{"compound": "tetragonal Ga1 Os4 Si3", "space_group": "P4/mmm", "system": "start: r²SCAN", "method": "G₀W₀@r²SCAN", "excited-electron lifetime at 2 eV from one-shot GW [fs]": 13.0, "G0W0 electron inelastic mean free path at 2 eV [nm]": 5.4, "G0W0 hole lifetime at 2 eV [fs]": 8.1, "hole IMFP at 2 eV (G0W0) [nm]": 3.6, "G0W0 electron inelastic mean free path at 5 eV [nm]": 3.3}
{"compound": "tetragonal Cu1 Ru1 Sc2", "space_group": "P4/mmm", "method": "G₀W₀@r²SCAN", "excited-electron lifetime at 2 eV from one-shot GW [fs]": 9.2, "G0W0 electron inelastic mean free path at 2 eV [nm]": 2.6, "G0W0 electron inelastic mean free path at 5 eV [nm]": 0.5, "G0W0 hole lifetime at 2 eV [fs]": 8.1, "hole IMFP at 2 eV (G0W0) [nm]": 2.2}